formula  symmetry  case  functional  Sommerfeld coefficient γ [mJ/(mol K²)]
Al4CuCoTi2  R-3m  -  PBEsol+DMFT  19.368
Co4NiGe2  R-3m  (0001) biaxial strain, ε = -0.75%  PBEsol+DMFT  34.636
IrCr5  P4/mmm  (001) biaxial strain, ε = +3%  PBEsol+DMFT  22.968
Mo5Sc  C2/m  P = 6 GPa  PBEsol+DMFT  9.882
PdNO2Br6  Cmmm  at 1.5 GPa  PBEsol+DMFT  23.66
NbTa2C3  P4/nmm  -  PBEsol+DMFT  4.140
AlCoIrZr  F-43m  -  PBEsol+DMFT  21.956
InCuNi2  I4/mmm  -  PBEsol+DMFT  4.236